DFT results

formula, space group, method, remark, result
hexagonal close-packed zinc, -, BLYP, -, cell volume 30.09 Å³; number of atoms in the cell 2; volume per atom 15.04 Å³
BiLa2SbO8, #82, SevenNet-0 (machine-learned potential), -, unit cell volume (24 atoms) 362.2 Å³
Na2N2O3·H2O, #57, r2SCAN meta-GGA, -, unit cell volume (40 atoms) 404.8 Å³
Sc4S3, #65, r2SCAN meta-GGA, -, volume of the conventional unit cell 268.2 Å³; number of formula units Z 2
Ga3AlRh6Fe2, #107, PET-OMat-S (machine-learned potential), -, unit-cell volume 330.1 Å³; number of formula units Z 2
Ag2InGaO4, P-3m1, GGA-PBEsol, -, cell volume V 106.1 Å³; number of formula units Z 1
CuYSrSe3, #62, r2SCAN meta-GGA, -, cell volume V (24 atoms) 589.4 Å³
2H-molybdenum diselenide, #194, LAK, -, cell volume 134.3 Å³; number of formula units Z 2
Mo2NH2, Fdd2, r2SCAN meta-GGA, -, cell volume V (40 atoms) 329.2 Å³
Pb6SrBa, #156, r2SCAN meta-GGA, -, volume of the unit cell 796.6 Å³; number of formula units Z 3
Ga3In3AsP5, #6, PET-MAD-S 1.6 (machine-learned potential), -, volume of the conventional unit cell (Z = 2) 587.0 Å³
VCu2RbS4, #40, GGA-PBE, -, unit cell volume 765.8 Å³; number of atoms in the cell 32
WHfN2, #194, r2SCAN meta-GGA, -, cell volume V 86.64 Å³; number of formula units Z 2
NaGe2, #164, DFT-LDA, -, volume of the unit cell 66.90 Å³; number of atoms in the cell 3
W2TiO6, #31, r²SCAN+U, -, volume of the unit cell 810.7 Å³; number of formula units Z 8; volume per atom 11.26 Å³
hauerite (manganese disulfide), #205, DFT-LDA, -, unit-cell volume (Z = 4) 156.8 Å³
Hf2Te3S3, #6, PBE+D3(BJ), -, cell volume 202.6 Å³; number of formula units Z 1
ZnCdRh2, #225, r2SCAN meta-GGA, -, volume of the conventional unit cell (16 atoms) 237.8 Å³; volume per atom 14.86 Å³
Sn3CdCs2Se8, #19, B3LYP, it relaxed far from the starting structure, volume of the conventional unit cell (56 atoms) 2339 Å³
Sn3Pb2C5, #5, GGA-PBEsol, -, unit cell volume 345.9 Å³; number of formula units Z 2; volume per atom 17.30 Å³
PbIn4S3, #139, r2SCAN meta-GGA, -, volume of the unit cell (Z = 2) 386.9 Å³; volume per atom 24.18 Å³
SnMgTlKO4, #161, r2SCAN meta-GGA, -, cell volume (hexagonal axes) 847.2 Å³; number of formula units Z 6
Ga2RuLi, #225, GGA-PBEsol, -, unit cell volume 214.1 Å³; number of atoms in the cell 16
Pb3Si, #160, PET-MAD-S 1.6 (machine-learned potential), -, unit cell volume (hexagonal axes) 428.6 Å³; number of atoms in the cell 12